First-principles data

Q: What does r2SCAN+rVV10 give for a-Al–Hf–La–O–N (22 at.% Al, 11.4 at.% Hf, 5.9 at.% La, 52.8 at.% O and 7.9 at.% N) (remark: a learned potential made the glass)?
A: The vibrational entropy at 300 K is 2.10 k_B per atom and the zero-point energy per atom is 77.3 meV per atom.

Q: What does r²SCAN give for CaC$_{4}$O$_{4}$ in I4$_{1}$/amd?
A: The lattice vibrational entropy at 50 K is 18.9 J/(mol K), the lattice vibrational entropy at 100 K is 58.5 J/(mol K), the lattice vibrational entropy at 200 K is 126.0 J/(mol K), the lattice vibrational entropy at 298 K is 176.4 J/(mol K), the lattice vibrational entropy at 600 K is 288.0 J/(mol K) and the lattice vibrational entropy at 1000 K is 385.2 J/(mol K).